compound; space group; case; theory; remark; result
BaAgTeF; P4/nmm; electron transport; HSE06 with spin–orbit coupling; -; "Seebeck coefficient at 300 K (doping 1e+18 per cm³) -340 μV/K; Seebeck coefficient at 300 K (doping 1e+19 per cm³) -157 μV/K; Seebeck coefficient at 300 K (doping 1e+20 per cm³) -49 μV/K"
defect zinc-blende Si3P4; -; electron transport; HSE06 with spin–orbit coupling; -; "Seebeck coefficient at 300 K (doping 1e+18 per cm³) -497 μV/K; Seebeck coefficient at 300 K (doping 1e+19 per cm³) -301 μV/K; Seebeck coefficient at 300 K (doping 1e+20 per cm³) -125 μV/K; Seebeck coefficient at 300 K (doping 1e+21 per cm³) -37 μV/K"
Rb2HgSnTe4; I-42m; holes; r²SCAN with spin–orbit coupling; The undoped crystal's own electrons and holes change the coefficient by 10 μV/K or more up to 10¹⁸ per cm³ at 600 K and up to 10¹⁹ at 900 K, and the second set's often at heavier doping and lower temperature too. Those values, of which some even have their sign reversed, hang on the gap, and on giving electrons and holes the same relaxation time. r2SCAN usually makes a gap too narrow. HSE06 gives these bands a gap of 1.00 eV; "Seebeck coefficient at 300 K (doping 1e+18 per cm³) 496 μV/K; Seebeck coefficient at 300 K (doping 1e+19 per cm³) 306 μV/K; Seebeck coefficient at 300 K (doping 1e+20 per cm³) 154 μV/K; Seebeck coefficient at 300 K (doping 1e+21 per cm³) 52 μV/K"
CsSmO2; P63/mmc; electron transport; HSE06; -; "Seebeck coefficient at 300 K (doping 1e+18 per cm³) -513 μV/K; Seebeck coefficient at 300 K (doping 1e+19 per cm³) -317 μV/K; Seebeck coefficient at 300 K (doping 1e+20 per cm³) -139 μV/K; Seebeck coefficient at 300 K (doping 1e+21 per cm³) -35 μV/K"
ε-hafnium(II) hydride; I4/mmm; electron transport; r²SCAN with spin–orbit coupling; The undoped crystal's own electrons and holes change the coefficient by 10 μV/K or more up to 10²¹ per cm³ at 300 K, up to 10²¹ at 600 K and up to 10²¹ at 900 K, and the second set's often at heavier doping and lower temperature too. Those values hang on the overlap, and on giving electrons and holes the same relaxation time. r2SCAN can close a real gap. HSE06 gives these bands no gap; "Seebeck coefficient at 300 K (doping 1e+18 per cm³) -5 μV/K; Seebeck coefficient at 300 K (doping 1e+19 per cm³) -5 μV/K; Seebeck coefficient at 300 K (doping 1e+20 per cm³) -5 μV/K; Seebeck coefficient at 300 K (doping 1e+21 per cm³) -6 μV/K"
Hf2TiPt4Sb4; I-42m; mobile holes (h⁺); HSE06 with spin–orbit coupling; -; "Seebeck coefficient at 300 K (doping 1e+18 per cm³) 555 μV/K; Seebeck coefficient at 300 K (doping 1e+19 per cm³) 358 μV/K; Seebeck coefficient at 300 K (doping 1e+20 per cm³) 171 μV/K; Seebeck coefficient at 300 K (doping 1e+21 per cm³) 50 μV/K"
Bi2SnSe4; R-3m; electron transport; HSE06 with spin–orbit coupling; -; "Seebeck coefficient at 300 K (doping 1e+18 per cm³) -245 μV/K; Seebeck coefficient at 300 K (doping 1e+19 per cm³) -103 μV/K; Seebeck coefficient at 300 K (doping 1e+20 per cm³) -38 μV/K"
NaLi3Si6; Pnma; mobile holes (h⁺); HSE06 with spin–orbit coupling; -; "Seebeck coefficient at 300 K (doping 1e+18 per cm³) 427 μV/K; Seebeck coefficient at 300 K (doping 1e+19 per cm³) 233 μV/K; Seebeck coefficient at 300 K (doping 1e+20 per cm³) 80 μV/K"
SnGeS3; P21/c; electron transport; r²SCAN with spin–orbit coupling; -; "Seebeck coefficient at 300 K (doping 1e+18 per cm³) -554 μV/K; Seebeck coefficient at 300 K (doping 1e+19 per cm³) -358 μV/K; Seebeck coefficient at 300 K (doping 1e+20 per cm³) -188 μV/K; Seebeck coefficient at 300 K (doping 1e+21 per cm³) -71 μV/K"
Cd2SnGeAs4; I-4; mobile holes (h⁺); r²SCAN with spin–orbit coupling; The undoped crystal's own electrons and holes change the coefficient by 10 μV/K or more up to 10¹⁸ per cm³ at 300 K, up to 10¹⁹ at 600 K and up to 10²⁰ at 900 K, and the second set's often at heavier doping and lower temperature too. Those values, of which some even have their sign reversed, hang on the gap, and on giving electrons and holes the same relaxation time. r2SCAN usually makes a gap too narrow. HSE06 gives these bands a gap of 0.39 eV; "Seebeck coefficient at 300 K (doping 1e+18 per cm³) 128 μV/K; Seebeck coefficient at 300 K (doping 1e+19 per cm³) 201 μV/K; Seebeck coefficient at 300 K (doping 1e+20 per cm³) 101 μV/K; Seebeck coefficient at 300 K (doping 1e+21 per cm³) 40 μV/K"
SrCa3S4; Cmmm; holes; HSE06 with spin–orbit coupling; -; "Seebeck coefficient at 300 K (doping 1e+18 per cm³) 522 μV/K; Seebeck coefficient at 300 K (doping 1e+19 per cm³) 327 μV/K; Seebeck coefficient at 300 K (doping 1e+20 per cm³) 154 μV/K; Seebeck coefficient at 300 K (doping 1e+21 per cm³) 57 μV/K"
LaY3O6; Ia-3; electron transport; HSE06 with spin–orbit coupling; -; "Seebeck coefficient at 300 K (doping 1e+18 per cm³) -413 μV/K; Seebeck coefficient at 300 K (doping 1e+19 per cm³) -221 μV/K; Seebeck coefficient at 300 K (doping 1e+20 per cm³) -79 μV/K; Seebeck coefficient at 300 K (doping 1e+21 per cm³) -19 μV/K"
Li4GeO4; Cmcm; electrons; r²SCAN with spin–orbit coupling; -; "Seebeck coefficient at 300 K (doping 1e+18 per cm³) -424 μV/K; Seebeck coefficient at 300 K (doping 1e+19 per cm³) -231 μV/K; Seebeck coefficient at 300 K (doping 1e+20 per cm³) -79 μV/K"
MgSO4·H2O; C2/c; mobile holes (h⁺); HSE06 with spin–orbit coupling; The holes are so heavy that they may hop rather than move in bands, which the calculation assumes; "Seebeck coefficient at 300 K (doping 1e+18 per cm³) 715 μV/K; Seebeck coefficient at 300 K (doping 1e+19 per cm³) 517 μV/K; Seebeck coefficient at 300 K (doping 1e+20 per cm³) 322 μV/K; Seebeck coefficient at 300 K (doping 1e+21 per cm³) 153 μV/K"
zircon-type thulium orthovanadate; -; mobile holes (h⁺); r²SCAN with spin–orbit coupling; -; "Seebeck coefficient at 300 K (doping 1e+18 per cm³) 713 μV/K; Seebeck coefficient at 300 K (doping 1e+19 per cm³) 514 μV/K; Seebeck coefficient at 300 K (doping 1e+20 per cm³) 318 μV/K; Seebeck coefficient at 300 K (doping 1e+21 per cm³) 139 μV/K"
CuInGeSe4; I-4; electron transport; r²SCAN with spin–orbit coupling; -; "Seebeck coefficient at 300 K (doping 1e+18 per cm³) -266 μV/K; Seebeck coefficient at 300 K (doping 1e+19 per cm³) -103 μV/K; Seebeck coefficient at 300 K (doping 1e+20 per cm³) -47 μV/K"
Ba6SrZr(BO3)6; R-3; mobile holes (h⁺); HSE06 with spin–orbit coupling; The holes are so heavy that they may hop rather than move in bands, which the calculation assumes; "Seebeck coefficient at 300 K (doping 1e+18 per cm³) 752 μV/K; Seebeck coefficient at 300 K (doping 1e+19 per cm³) 554 μV/K; Seebeck coefficient at 300 K (doping 1e+20 per cm³) 354 μV/K; Seebeck coefficient at 300 K (doping 1e+21 per cm³) 150 μV/K"
Pb6Se5; C2/m; electron transport; r²SCAN with spin–orbit coupling; The undoped crystal's own electrons and holes change the coefficient by 10 μV/K or more up to 10²¹ per cm³ at 300 K, up to 10²¹ at 600 K and up to 10²¹ at 900 K, and the second set's often at heavier doping and lower temperature too. Those values hang on the overlap, and on giving electrons and holes the same relaxation time. r2SCAN can close a real gap. HSE06 gives these bands no gap; "Seebeck coefficient at 300 K (doping 1e+18 per cm³) -15 μV/K; Seebeck coefficient at 300 K (doping 1e+19 per cm³) -16 μV/K; Seebeck coefficient at 300 K (doping 1e+20 per cm³) -23 μV/K; Seebeck coefficient at 300 K (doping 1e+21 per cm³) -31 μV/K"
CaSnF6; Fm-3m; electron transport; HSE06 with spin–orbit coupling; -; "Seebeck coefficient at 300 K (doping 1e+18 per cm³) -448 μV/K; Seebeck coefficient at 300 K (doping 1e+19 per cm³) -254 μV/K; Seebeck coefficient at 300 K (doping 1e+20 per cm³) -93 μV/K; Seebeck coefficient at 300 K (doping 1e+21 per cm³) -22 μV/K"
La2Pt2O7; Fd-3m; electron transport; r²SCAN with spin–orbit coupling; The undoped crystal's own electrons and holes change the coefficient by 10 μV/K or more up to 10¹⁸ per cm³ at 900 K, and the second set's often at heavier doping and lower temperature too. Those values hang on the gap, and on giving electrons and holes the same relaxation time. r2SCAN usually makes a gap too narrow. HSE06 gives these bands a gap of 2.43 eV; "Seebeck coefficient at 300 K (doping 1e+18 per cm³) -559 μV/K; Seebeck coefficient at 300 K (doping 1e+19 per cm³) -362 μV/K; Seebeck coefficient at 300 K (doping 1e+20 per cm³) -176 μV/K; Seebeck coefficient at 300 K (doping 1e+21 per cm³) -51 μV/K"
Ag2CdSiSe3S; Cm; electron transport; HSE06 with spin–orbit coupling; -; "Seebeck coefficient at 300 K (doping 1e+18 per cm³) -266 μV/K; Seebeck coefficient at 300 K (doping 1e+19 per cm³) -102 μV/K; Seebeck coefficient at 300 K (doping 1e+20 per cm³) -27 μV/K"
Ba3Te2Se; Immm; electron transport; HSE06 with spin–orbit coupling; -; "Seebeck coefficient at 300 K (doping 1e+18 per cm³) -489 μV/K; Seebeck coefficient at 300 K (doping 1e+19 per cm³) -294 μV/K; Seebeck coefficient at 300 K (doping 1e+20 per cm³) -120 μV/K; Seebeck coefficient at 300 K (doping 1e+21 per cm³) -30 μV/K"
YbZnPb; P63mc; holes; r²SCAN with spin–orbit coupling; The undoped crystal's own electrons and holes change the coefficient by 10 μV/K or more up to 10²¹ per cm³ at 300 K, up to 10²¹ at 600 K and up to 10²¹ at 900 K, and the second set's often at heavier doping and lower temperature too. Those values, of which some even have their sign reversed, hang on the overlap, and on giving electrons and holes the same relaxation time. r2SCAN can close a real gap; "Seebeck coefficient at 300 K (doping 1e+18 per cm³) -57 μV/K; Seebeck coefficient at 300 K (doping 1e+19 per cm³) -57 μV/K; Seebeck coefficient at 300 K (doping 1e+20 per cm³) -58 μV/K; Seebeck coefficient at 300 K (doping 1e+21 per cm³) -68 μV/K"
Sr2Te3O8; C2/c; electron transport; r²SCAN with spin–orbit coupling; -; "Seebeck coefficient at 300 K (doping 1e+18 per cm³) -644 μV/K; Seebeck coefficient at 300 K (doping 1e+19 per cm³) -446 μV/K; Seebeck coefficient at 300 K (doping 1e+20 per cm³) -250 μV/K"
C11H16N2O6Zn; P1; mobile holes (h⁺); r²SCAN with spin–orbit coupling; The holes are so heavy that they may hop rather than move in bands, which the calculation assumes; "Seebeck coefficient at 300 K (doping 1e+18 per cm³) 716 μV/K; Seebeck coefficient at 300 K (doping 1e+19 per cm³) 517 μV/K; Seebeck coefficient at 300 K (doping 1e+20 per cm³) 318 μV/K; Seebeck coefficient at 300 K (doping 1e+21 per cm³) 112 μV/K"
thallium monofluoride (TlF); Pbcm; electron transport; HSE06 with spin–orbit coupling; -; "Seebeck coefficient at 300 K (doping 1e+18 per cm³) -492 μV/K; Seebeck coefficient at 300 K (doping 1e+19 per cm³) -298 μV/K; Seebeck coefficient at 300 K (doping 1e+20 per cm³) -128 μV/K; Seebeck coefficient at 300 K (doping 1e+21 per cm³) -29 μV/K"
PuBr3-type neodymium tribromide; -; mobile holes (h⁺); HSE06; -; "Seebeck coefficient at 300 K (doping 1e+18 per cm³) 532 μV/K; Seebeck coefficient at 300 K (doping 1e+19 per cm³) 335 μV/K; Seebeck coefficient at 300 K (doping 1e+20 per cm³) 153 μV/K; Seebeck coefficient at 300 K (doping 1e+21 per cm³) 45 μV/K"
SrAg2GeSe4; I222; mobile holes (h⁺); r²SCAN with spin–orbit coupling; The undoped crystal's own electrons and holes change the coefficient by 10 μV/K or more up to 10¹⁹ per cm³ at 600 K and up to 10¹⁹ at 900 K, and the second set's often at heavier doping and lower temperature too. Those values hang on the gap, and on giving electrons and holes the same relaxation time. r2SCAN usually makes a gap too narrow. HSE06 gives these bands a gap of 0.73 eV; "Seebeck coefficient at 300 K (doping 1e+18 per cm³) 367 μV/K; Seebeck coefficient at 300 K (doping 1e+19 per cm³) 183 μV/K; Seebeck coefficient at 300 K (doping 1e+20 per cm³) 56 μV/K"
half-Heusler YPdSb; -; mobile holes (h⁺); r²SCAN with spin–orbit coupling; The undoped crystal's own electrons and holes change the coefficient by 10 μV/K or more up to 10¹⁸ per cm³ at 300 K, up to 10¹⁹ at 600 K and up to 10²⁰ at 900 K, and the second set's often at heavier doping and lower temperature too. Those values hang on the gap, and on giving electrons and holes the same relaxation time. HSE06 gives these bands a gap of 0.34 eV; "Seebeck coefficient at 300 K (doping 1e+18 per cm³) 299 μV/K; Seebeck coefficient at 300 K (doping 1e+19 per cm³) 184 μV/K; Seebeck coefficient at 300 K (doping 1e+20 per cm³) 62 μV/K"
Y4Te2SeS4; C2/m; electrons; r²SCAN with spin–orbit coupling; -; "Seebeck coefficient at 300 K (doping 1e+18 per cm³) -593 μV/K; Seebeck coefficient at 300 K (doping 1e+19 per cm³) -399 μV/K; Seebeck coefficient at 300 K (doping 1e+20 per cm³) -231 μV/K; Seebeck coefficient at 300 K (doping 1e+21 per cm³) -77 μV/K"
Ba3Ga2Sb4; C2/m; electron transport; HSE06 with spin–orbit coupling; -; "Seebeck coefficient at 300 K (doping 1e+20 per cm³) -11 μV/K; Seebeck coefficient at 300 K (doping 1e+21 per cm³) -12 μV/K"
Hg2CdO2(SO4); P-1; electrons; r²SCAN with spin–orbit coupling; -; "Seebeck coefficient at 300 K (doping 1e+18 per cm³) -408 μV/K; Seebeck coefficient at 300 K (doping 1e+19 per cm³) -217 μV/K; Seebeck coefficient at 300 K (doping 1e+20 per cm³) -71 μV/K"